First-principles data

1. Li2PbO3 [C2/c]: DFT-HSE06 volume of the conventional unit cell (24 atoms) 254.9 Å³
2. tritin tetroxide [Pbam, No. 55]: DFT-r2SCAN volume of the conventional unit cell (Z = 2) 231.1 Å³
3. LiAuC2 [P-6m2]: DFT-PBEsol volume of the conventional unit cell (4 atoms) 63.26 Å³, volume per atom 15.81 Å³
4. Ba-V-Al compound Ba7V6Al7 [P-3m1, No. 164]: DFT-PBE volume of the conventional unit cell (20 atoms) 551.4 Å³
5. magnesium mercury zinc sulfide MgHgZnS3 [Cm, No. 8]: DFT-r2SCAN volume of the conventional unit cell 270.8 Å³, number of atoms in the cell 12, volume per atom 22.57 Å³
6. Sn7Ge5 [Cm]: DFT-PBEsol volume of the conventional unit cell (Z = 2) 557.8 Å³, volume per atom 23.24 Å³
7. Pd2GeIn [C222, No. 21]: PET-MAD-S 1.6 (machine-learned potential) volume of the conventional unit cell (Z = 2) 138.7 Å³, volume per atom 17.33 Å³
8. V5Ge [Cmmm]: DFT-r2SCAN volume of the conventional unit cell (12 atoms) 160.7 Å³, volume per atom 13.39 Å³
9. Y-Pd-Ag compound Y2PdAg [Fm-3m, No. 225]: DFT-PBEsol volume of the conventional unit cell 349.0 Å³, number of atoms in the cell 16, volume per atom 21.82 Å³
10. Pd-Zn-In compound Pd2ZnIn2 [P4/mbm, No. 127]: DFT-r2SCAN volume of the conventional unit cell (10 atoms) 180.0 Å³, volume per atom 18.00 Å³
11. LaTaN2O [Pmc21, No. 26]: r2SCAN+rVV10 volume of the conventional unit cell 132.1 Å³, number of atoms in the cell 10, volume per atom 13.21 Å³
12. Ho3Co2Ge3 [Cmcm]: DFT-r2SCAN volume of the conventional unit cell (32 atoms) 597.1 Å³
13. SnSiGe2 [P-4m2, No. 115]: DFT-PBEsol volume of the conventional unit cell 395.6 Å³, number of atoms in the cell 16
14. Hf2N2O [C2/m, No. 12]: DFT-r2SCAN volume of the conventional unit cell (30 atoms) 351.9 Å³
15. Nb3Fe3C [Fd-3m]: DFT-r2SCAN volume of the conventional unit cell (112 atoms) 1521 Å³
16. Zn2ScNO2 [Cmc21, No. 36]: r2SCAN+rVV10 volume of the conventional unit cell 293.7 Å³, number of formula units Z 4